Simulation summary

1. epsilon-Ag3Sn [Pmmn]: DFT (PBE) cell volume 155.4 Å³, number of formula units Z 2
2. AlBN2 [R3m, no. 160]: DFT-LDA cell volume (hexagonal axes) 96.54 Å³, number of atoms in the cell 12, volume per atom 8.045 Å³
3. Nb2BaNaO6 [P4/mmm, no. 123]: r2SCAN meta-GGA cell volume 130.9 Å³, number of formula units Z 1, volume per atom 13.09 Å³
4. MgLiNaO2 [P3m1, no. 156]: r2SCAN meta-GGA cell volume (Z = 1) 54.25 Å³
5. SnSe [P4/nmm, no. 129]: rev-vdW-DF2 cell volume 110.1 Å³, number of atoms in the cell 4, volume per atom 27.52 Å³
6. Li3PdH4 [P-6m2]: DFT (PBEsol) cell volume (Z = 1) 66.48 Å³
7. Ti2ZrN4 [Fd-3m, no. 227]: r²SCANh cell volume 649.6 Å³, number of formula units Z 8, volume per atom 11.60 Å³
8. CdTe: PET-OMat-S+D3(BJ) (machine-learned potential) cell volume (Z = 4) 277.8 Å³
9. La3Pd2Ge4 [C2/m]: r2SCAN meta-GGA cell volume 419.0 Å³, number of atoms in the cell 18
10. RbBC7 [Amm2, no. 38]: PET-OMat-S (machine-learned potential) cell volume 255.4 Å³, number of atoms in the cell 18, volume per atom 14.19 Å³
11. FeMn3B4 [Imm2, no. 44]: DFT (PBE) cell volume 132.0 Å³, number of formula units Z 2, volume per atom 8.250 Å³
12. ilmenite-type NiMnO3: DFT (PBEsol) cell volume (hexagonal axes) 270.7 Å³, number of formula units Z 6